When LiTlPuBr6 (space group P-31c, #163) is calculated with r2SCAN+rVV10, the calculated least direct gap is 0.47 eV and the calculated band gap with spin-orbit coupling is 0.57 eV.
We ran HSE06 hybrid DFT on Cs4LaAc3S8 (space group R-3m, #166) and found that its calculated band gap with spin-orbit coupling is 3.42 eV.
We ran r2SCAN+rVV10 with HSE06 band edges on the SrF2(111)/SrMg2Bi2(0001) interface and found that its valence offset (film less substrate) is -6.60 eV and its conduction offset (film less substrate) is 1.90 eV.
We ran r2SCAN meta-GGA on Ba2Pd6Sb (space group C2/m, #12) and found that its colour CIELAB (L*) is 73, its colour CIELAB (a*) is 1, its colour CIELAB (b*) is 4 and its colour CIELAB (C*) is 5.